Ag3PaF8 (space group I4/mmm) by r²SCAN → electron DOS effective mass 34 m_0, N_c at 300 K 4.9e+21 cm^-3, energy separation to the next conduction band 0.00 eV, effective mass of holes 12 m_0, m_h* (DOS) 11 m_0, effective density of states for holes at T = 300 K 8.8e+20 cm^-3
Ga11O15N (space group #1) by r²SCAN → electron DOS effective mass 0.26 m_0, N_c at 300 K 3.3e+18 cm^-3, energy separation to the next conduction band 2.55 eV, effective mass of holes 3.3 m_0, m_h* (DOS) 6.4 m_0, effective density of states for holes at T = 300 K 4.1e+20 cm^-3
LiMnCrF6 (space group #163) by r2SCAN+U → electron DOS effective mass 21 m_0, N_c at 300 K 2.3e+21 cm^-3, separation between the lowest conduction band and the next one of the same spin 0.00 eV, energy offset to the CBM of the other spin channel 0.74 eV, effective mass of holes 39 m_0, m_h* (DOS) 21 m_0
FeSc2SnO6 (space group #1) by r2SCAN+U → electron DOS effective mass 0.53 m_0, N_c at 300 K 9.8e+18 cm^-3, separation between the lowest conduction band and the next one of the same spin 0.87 eV, effective mass of holes 49 m_0, m_h* (DOS) 24 m_0, effective density of states for holes at T = 300 K 3e+21 cm^-3
ordered Rb0.375K0.625Cl (space group #166) by r2SCAN+rVV10 → electron DOS effective mass 0.44 m_0, N_c at 300 K 7.3e+18 cm^-3, energy separation to the next conduction band 0.97 eV, effective mass of holes 3.7 m_0, m_h* (DOS) 6.9 m_0, effective density of states for holes at T = 300 K 4.6e+20 cm^-3
C2H2O4Pb (space group #19) by r2SCAN+rVV10 → electron DOS effective mass 12 m_0, N_c at 300 K 1.1e+21 cm^-3, energy separation to the next conduction band 0.00 eV, effective mass of holes 1.5 m_0, m_h* (DOS) 1.8 m_0, effective density of states for holes at T = 300 K 6.1e+19 cm^-3
NaAc2US6 (space group #146) by r2SCAN+rVV10 → electron DOS effective mass 12 m_0, N_c at 300 K 1.1e+21 cm^-3, separation between the lowest conduction band and the next one of the same spin 0.02 eV, m_h* (DOS) 26 m_0, effective density of states for holes at T = 300 K 3.4e+21 cm^-3, VB1–VB2 splitting in the spin channel of the VBM 0.65 eV
CdIn2Se2S2 (space group #5) by r2SCAN+rVV10 → electron DOS effective mass 0.18 m_0, N_c at 300 K 1.9e+18 cm^-3, energy separation to the next conduction band 1.67 eV, effective mass of holes 0.72 m_0, m_h* (DOS) 1.2 m_0, effective density of states for holes at T = 300 K 3.1e+19 cm^-3
C12H17NO4S (space group #4) by r2SCAN+rVV10 → electron DOS effective mass 5.3 m_0, N_c at 300 K 3.1e+20 cm^-3, energy separation to the next conduction band 0.00 eV, effective mass of holes 11 m_0, m_h* (DOS) 8.8 m_0, effective density of states for holes at T = 300 K 6.6e+20 cm^-3
BiCd3GaO6 (space group #160) by r²SCAN → electron DOS effective mass 0.35 m_0, N_c at 300 K 5.3e+18 cm^-3, energy separation to the next conduction band 0.85 eV, effective mass of holes 2.1 m_0, m_h* (DOS) 4.1 m_0, effective density of states for holes at T = 300 K 2.1e+20 cm^-3
K3PmAc2S6 (space group #12) by r2SCAN+rVV10 → electron DOS effective mass 1.1 m_0, N_c at 300 K 3.1e+19 cm^-3, energy separation to the next conduction band 0.41 eV, effective mass of holes 2.8 m_0, m_h* (DOS) 2.9 m_0, effective density of states for holes at T = 300 K 1.3e+20 cm^-3
Cs3WCl2F6 (space group #12) by r2SCAN+U → electron DOS effective mass 17 m_0, N_c at 300 K 1.7e+21 cm^-3, separation between the lowest conduction band and the next one of the same spin 0.00 eV, energy offset to the CBM of the other spin channel 0.44 eV, m_h* (DOS) 12 m_0, effective density of states for holes at T = 300 K 1.1e+21 cm^-3